Ag, at 5 GPa
functional: PBEsol
density of states within about 0.2 eV of the Fermi level: 0.256 states/eV per atom
mean Fermi velocity: 14.37 10⁵ m/s
Drude plasma energy (mean over directions): 9.353 eV
resistivity times mean free path, ρλ (mean over directions): 8.163 10⁻¹⁶ Ω m²
measured: Ag (Fm-3m) at ambient pressure: plasma energy = 9.1 eV (Drude model parameter)

orthorhombic WMoIrAg in No. 25
functional: PBEsol
density of states within about 0.2 eV of the Fermi level: 0.684 states/eV per atom
mean Fermi velocity: 3.922 10⁵ m/s
shear modulus (Hill average): 127.2 GPa
Young's modulus (Hill average): 331.7 GPa
Drude plasma energy (mean over directions): 4.751 eV
resistivity times mean free path, ρλ (mean over directions): 9.819 10⁻¹⁶ Ω m²

CsCl-type RhIn
functional: r2SCAN
density of states within about 0.2 eV of the Fermi level: 0.591 states/eV per atom
mean Fermi velocity: 4.160 10⁵ m/s

L12 LuPt3 in Pm-3m
functional: PBEsol
density of states within about 0.2 eV of the Fermi level: 0.721 states/eV per atom
Drude plasma energy (mean over directions): 4.948 eV
resistivity times mean free path, ρλ (mean over directions): 10.14 10⁻¹⁶ Ω m²

rock-salt ScN in No. 225, at 6 GPa
functional: PBE
density of states within about 0.2 eV of the Fermi level: 0.026 states/eV per atom

Ti2CuGa in I4/mmm, on the lattice of Ti2CuAl
functional: LDA
density of states within about 0.2 eV of the Fermi level: 1.158 states/eV per atom
mean Fermi velocity: 3.404 10⁵ m/s
largest spin moment on one atom: 0.000 μB

CsCl-type ZrRu, +3% biaxial strain in the (001) plane, other dimensions held
functional: PBEsol
density of states within about 0.2 eV of the Fermi level: 0.321 states/eV per atom
Drude plasma energy (mean over directions): 4.514 eV
Drude plasma energy (in the basal plane): 4.479 eV
Drude plasma energy (along c): 4.583 eV
resistivity times mean free path, ρλ (mean over directions): 17.89 10⁻¹⁶ Ω m²
resistivity times mean free path, ρλ (in the basal plane): 17.98 10⁻¹⁶ Ω m²

A15 V3Ge in Pm-3n
functional: r2SCAN
density of states within about 0.2 eV of the Fermi level: 1.337 states/eV per atom

MnZnO2 in P3m1, -1.5% biaxial strain in the (0001) plane
functional: PBE
density of states within about 0.2 eV of the Fermi level: 0.084 states/eV per atom
spin polarisation near the Fermi level: 77.16 %
largest spin moment on one atom: 4.501 μB

tetragonal YC2 in I4/mmm, +2.25% shear strain between [001] and [100]
functional: LDA
density of states within about 0.2 eV of the Fermi level: 0.245 states/eV per atom
mean Fermi velocity: 9.751 10⁵ m/s
energy relative to the unstrained cell: -0.022 meV/atom
shear stress: 0.009 GPa

monoclinic WNbMo$_{2}$ in No. 10
functional: r2SCAN
density of states within about 0.2 eV of the Fermi level: 0.430 states/eV per atom
mean Fermi velocity: 7.713 10⁵ m/s
shear modulus (Hill average): 114.4 GPa
Young's modulus (Hill average): 299.1 GPa
Drude plasma energy (mean over directions): 7.126 eV
resistivity times mean free path, ρλ (mean over directions): 9.179 10⁻¹⁶ Ω m²

hexagonal LaAuSn in No. 186
functional: r2SCAN
remark: doubtful
density of states within about 0.2 eV of the Fermi level: 0.130 states/eV per atom